DFT results

When holes in C6H6AgClN4O4 (space group P-1) is calculated with r²SCAN + SOC, the highest power factor over relaxation time (300 K) is 11 ×10¹⁰ W/(m K² s), the highest power factor over relaxation time (600 K) is 14 ×10¹⁰ W/(m K² s) and the highest power factor over relaxation time (900 K) is 14 ×10¹⁰ W/(m K² s).
When La5Sb3Br (space group P63/mcm) is calculated with r²SCAN+rVV10, the unscreened plasma energy of free electrons is 2.36 eV, the least unscreened plasma energy over polarisations is 1.71 eV, the lowest plasmon is 9.96 eV, the sunlight absorbed by an opaque piece is 57 %, the daylight through a 10 nm film is 51 % and the width of hyperbolic range is 0.00 eV.
We ran r²SCAN+rVV10 on a (20-21)-oriented surface of BaIr2In3 (space group P6/mmm) and found that its surface energy is 0.99 J/m2.
We ran WC on a (100)-oriented surface of SrAuP (space group I4_1md) (10.7 Å film) (remark: doubtful: it includes the strain energy of another functional's geometry) and found that its surface energy is 0.94 J/m2.
When AgBi4S7 (space group P-3m1) is calculated with r²SCAN+rVV10, the net moment is 0.00 μB/atom.
We ran DFT-r2SCAN on CdInAsS (space group R3m) (-1.5% uniaxial strain along [0001]) and found that its volume is 26.9 Å³/atom.
When NaLaSiS4 (space group P2_1) is calculated with DFT-r2SCAN, the energy above hull is 0.0 meV/atom, the cohesive energy is 4.69 eV/atom and the density is 3.12 g/cm³.
We ran r²SCAN+rVV10 on TlHfPS5 (space group P-1) and found that its electron mass (at 3° from b) is 0.44 m_e, its electron mass (at 17° from [10−1]) is 3.1 m_e and its electron mass (at 18° from the normal to the bc plane) is 7.1 m_e.
When CoMnSe3 (space group Pmn2_1) is calculated with r²SCAN+rVV10, the computed band gap is 0.00 eV.
When ZnSnWO6 (space group P-31c) is calculated with DFT-r2SCAN, the hole mass (in the ab plane) is 2.9 m_e and the hole mass (along c) is 3.2 m_e.
We ran DFT-r2SCAN on a (010)-oriented surface of LaIrGe2 (space group Cmcm) (top layer Ge, then La) and found that its work function is 4.42 eV.
We ran DFT-r2SCAN on Hf3Ag (space group Pm-3n) and found that its states at the Fermi level per eV per atom of its element (Hf 5d) is 1.10 and its states at the Fermi level per eV per atom of its element (Ag 4d) is 0.085.
We ran DFT (LDA) on Ti3SnSe3Te5 (space group P3m1) and found that its computed band gap is 0.00 eV.
We ran DFT-r2SCAN on NiAuS2 (space group R-3m) and found that its electrons per atom (filled shells, Ni 3d) is 8.5, its band centre from the Fermi level (filled shells, Ni 3d) is -2.83 eV, its electrons per atom (filled shells, Au 5d) is 9.5, its band centre from the Fermi level (filled shells, Au 5d) is -3.57 eV, its electrons per atom (filled shells, S 3p) is 4.6 and its band centre from the Fermi level (filled shells, S 3p) is -4.10 eV.
When TiH2Br3 (space group P6_3/mmc) is calculated with DFT-HSE06, the sizes of the largest moments within atomic spheres (Ti) is 0.78 μB.
We ran DFT-r2SCAN on a (103)-oriented surface of Sc3SeS2 (space group Immm) and found that its work function is 2.87 eV.